We ran r²SCAN + SOC on CaCo₄Zn₈ in I4/mmm and found that its spin magnetisation is 0.34 T.
We ran r²SCAN+rVV10 on BaSn₂S₂(202̄1) surface in P3̄m1 (remark: perhaps lowered by a distortion) and found that its surface energy σ is 0.52 J/m2.
We ran r2SCAN on VPd2Pt8 in C2/m and found that its saturation magnetization is 0.002 T and its spin polarization P at the Fermi energy is -12 %.
When ordered In₀.₅Ga₀.₅F₂ in C2/c is calculated with r2SCAN, the stiffness coefficient c46 is -3.4 GPa.
When arsenic-site selenium in InAsS₃ in Pnma is calculated with r²SCAN+rVV10 with HSE06 band edges, the (+/0) level relative to the valence band maximum is 0.74 eV, the (+/0) level's depth below the conduction band minimum is 0.92 eV, the (0/−) level relative to the valence band maximum is 1.00 eV and the (0/−) level's depth below the conduction band minimum is 0.66 eV.
We ran r²SCAN+rVV10 with HSE06 band edges on sulfur-site arsenic in AgScP₂S₆ in P3̄1c (at the chemical potential limit most favorable to the defect) and found that its defect formation energy ΔHD,q (q = +1, EF = EV) is 0.84 eV, its defect formation energy ΔHD,q (q = 0, EF = EV) is 1.44 eV and its defect formation energy ΔHD,q (q = -1, EF = EV) is 2.84 eV.
We ran r²SCAN+U on SrCrCmZrO₆ in R3m and found that its m* of holes parallel to the (001) plane is 3.6 m0 and its hole effective mass along [001] is 33 m0.
We ran r²SCAN+rVV10 on Fr3Ge2Cl7 in I4/mmm and found that its electron eff. mass (ab plane) is 0.21 m0 and its electron effective mass me* along the c direction is 13 m0.